Crystal; Symmetry; Functional; E_hull [meV atom⁻¹]; Atomisation energy per atom [eV/atom]; Density of states at the Fermi energy [per eV per atom]; Sommerfeld constant without mass enhancement [mJ/(mol K²)]; ρ [g/cc]; E_form (SOC) [eV/atom]; measured
Ca2ScZrSb4; P2/m; r2SCAN+rVV10; 25; 4.25; 0.27; 5.12; 5.19; -1.034; -
cubic lanthanum bismuthide (LaBi); Fm3̄m; r2SCAN+rVV10; 0.0; 4.69; 0.08; 0.36; 7.94; -1.297; Sommerfeld coefficient 0.95 mJ/(mol K²) (NaCl type), formation enthalpy -53 kcal/mol (NaCl type)